Calculated properties

1. BiSBr (bismuth sulfobromide) (space group Pnma): DFT (r2SCAN) electron effective mass 0.48 electron masses
2. Sr2YPaO6 (space group Fm-3m): DFT (r2SCAN) (remark: or more) electron effective mass 50.00 electron masses
3. 3C-SiC (space group F-43m), -3.6% biaxial strain in the (001) plane: DFT (PBEsol) electron effective mass 0.29 electron masses; vs observed: unstrained SiC (zincblende, F-43m): electron mass = 0.31 m_e
4. rock-salt BaSe (space group Fm-3m), at 6 GPa: DFT (PBEsol) electron effective mass 0.35 electron masses
5. PtI$_2$ (platinum(II) iodide) (space group Pnma): r2SCAN+D4 electron effective mass 0.86 electron masses
6. Bi$_2$Mn$_2$Ba (space group P$\bar{3}$m1): DFT (r2SCAN) electron effective mass 0.66 electron masses
7. CrNaGeS$_4$ (space group Pm): DFT (r2SCAN) electron effective mass 0.92 electron masses
8. In$_2$Ca$_2$O$_5$ (space group Pmm2): DFT-LDA electron effective mass 0.28 electron masses
9. Nb$_3$Ba$_2$TlO$_{10}$ (space group P4/mmm): DFT (r2SCAN) electron effective mass 0.45 electron masses
10. Al4AsP3 (space group P-4m2): DFT-LDA electron effective mass 0.31 electron masses
11. cubic PbTiO3 (space group Pm-3m): DFT (r2SCAN) electron effective mass 0.75 electron masses
12. delafossite AgScO2 (space group R-3m): DFT (r2SCAN) electron effective mass 0.63 electron masses
13. Zr$_2$PbBaO$_6$ (space group Pmm2), +4.5% shear strain between [001] and [100]: DFT (PBE) electron effective mass 0.67 electron masses
14. ZnBeS$_2$ (space group P3m1), +1% uniaxial strain along [0001]: rSCAN electron effective mass 0.48 electron masses
15. delafossite CuYO$_2$ (space group R$\bar{3}$m): PBE+U electron effective mass 0.66 electron masses
16. Al$_3$GaN$_4$ (space group I$\bar{4}$2m), -4.5% biaxial strain in the (100) plane, other dimensions held: GLLB-SC (remark: doubtful) electron effective mass 0.41 electron masses